First-principles data

Ca4LaYSe6 (space group C2/m) / N12 / unit cell volume: 602.5 Å³ / number of formula units Z: 2
CdMn3Te4 (space group P-3m1) / PBE / unit cell volume: 199.4 Å³ / number of atoms in the cell: 8
Ta4WN4Cl4 (space group P3m1) / rev-vdW-DF2 / unit cell volume (Z = 1): 224.8 Å³
Ga$_2$N$_5$ScY$_2$ (space group R3m) / HSE06 / unit cell volume (hexagonal axes, Z = 3): 437.7 Å³ / volume per atom: 14.59 Å³
Ti2HfIr2CoAl2 (space group P-4m2) / r2SCAN / unit cell volume: 118.5 Å³ / number of atoms in the cell: 8 / volume per atom: 14.81 Å³
CsH$_2$NaPd (space group I4mm) / PET-MAD-S 1.6 (machine-learned potential) / unit cell volume (10 atoms): 222.6 Å³ / volume per atom: 22.26 Å³
Co$_2$Ti$_5$Zn$_4$ (space group Pbam) / r2SCAN / unit cell volume (Z = 2): 317.5 Å³ / volume per atom: 14.43 Å³
AlAs$_2$GaIn$_2$P$_2$ (space group Cmm2) / HSE06 / unit cell volume (16 atoms): 386.3 Å³ / volume per atom: 24.14 Å³
Li$_2$S$_4$SiZn (space group Pmn2$_1$) / PBEsol+D3 / unit cell volume (Z = 2): 298.8 Å³ / volume per atom: 18.68 Å³
AuCuO$_2$ (space group R-3m) / PET-OMat-S (machine-learned potential) / unit cell volume (hexagonal axes): 175.4 Å³ / number of atoms in the cell: 12
Ga$_4$HgP$_4$Se (space group Cm) / HSE06 / unit cell volume: 436.8 Å³ / number of formula units Z: 2 / volume per atom: 21.84 Å³
Br$_6$RuSe$_2$ (space group C2/m) / r²SCAN+rVV10 / unit cell volume: 510.8 Å³ / number of formula units Z: 2
In$_6$Sc$_4$TiZr (space group I4/mmm) / PBEsol / unit cell volume: 502.1 Å³ / number of formula units Z: 2
CdZn3O4 (space group Pmn21) / r²SCAN+rVV10 / unit cell volume (16 atoms): 202.6 Å³
Fe$_3$Mn$_2$Ni$_5$ (space group P4/mmm) / MACE-MPA-0 (machine-learned potential) / unit cell volume: 115.4 Å³ / number of atoms in the cell: 10
AlMoTi$_2$ (space group P4/mmm) / MACE-MPA-0 (machine-learned potential) / unit cell volume (Z = 1): 65.28 Å³